DFT results

Formula & Symmetry & System & Theory & Remark & Result \\
\hline
Ca2Ni4Ge3 & Cmce, orthorhombic & - & DFT-HSE06 & - & calculated band-gap energy 0.0 eV \\
YNiCuGe2 & I-4m2 & - & DFT-r2SCAN & - & compression modulus 121 GPa \\
TeBr3 & Cm & - & r²SCAN+D3(BJ) & - & calculated smallest direct gap 2.312 eV \\
BaSr3O4 & Cmmm & V on Sr's site, site 2b at 0.5 0 0 & r²SCAN with HSE06 band edges & - & ZPL (e⁻ capture at q = +3) 2.26 eV; reorganisation energy λ for electron capture by a centre of charge +3 1.33 eV; mean phonon energy ħω for electron capture at q = +3 75 meV; lower-bound Huang-Rhys factor for capture of an electron by the defect with charge +3 17.7 \\
Mo3Se4S2 & P3m1, trigonal & - & r²SCAN + spin-orbit coupling & The undoped crystal's own electrons and holes change the coefficient by 10 μV/K or more up to 10¹⁸ per cm³ at 600 K and up to 10¹⁹ at 900 K, and the second set's often at heavier doping and lower temperature too. Those values, of which some even have their sign reversed, hang on the gap, and on giving electrons and holes the same relaxation time. r2SCAN usually makes a gap too narrow. HSE06 gives these bands a gap of 0.83 eV & intrinsic Seebeck coefficient at 300 K -338 μV/K; intrinsic Seebeck coefficient at 600 K -172 μV/K; intrinsic Seebeck coefficient at 900 K -100 μV/K \\
Si2BP (101) & I-42d, tetragonal & - & DFT-r2SCAN & - & surface formation energy 1.8 J m⁻² \\
Cu5InO4 & P2/c, monoclinic & - & DFT-r2SCAN & - & formation energy per atom -0.8 eV/atom \\
La2CoAgC & P4/mmm, tetragonal & - & DFT-r2SCAN & - & formation energy per atom -0.3 eV/atom \\
Zr2FePdBi2 & I-42d & - & DFT-r2SCAN & - & largest squared electromechanical coupling factor for thickness-shear vibration 9.7 %; maximum clamped-film piezoelectric constant e31,f 1.90 C/m²; maximum harvesting FOM (e31,f)²/(ε_0ε_r) 11.2 GPa \\
SnBrI3 & P21 & at 1 GPa & rVV10 & without LO-TO splitting & ω_max(Γ) 236 cm^-1 \\
Tl2BeCl4 & P21/m, monoclinic & - & DFT-HSE06 & - & calculated band-gap energy 4.6 eV \\
SrTiGeO5 & P21/c & - & DFT-r2SCAN & - & one-dimensional rms displacement of Sr atoms at 298 K 0.093 Å; one-dimensional rms displacement of Ti atoms at 298 K 0.070 Å; one-dimensional rms displacement of Ge atoms at 298 K 0.064 Å; one-dimensional rms displacement of O atoms at 298 K 0.086 Å \\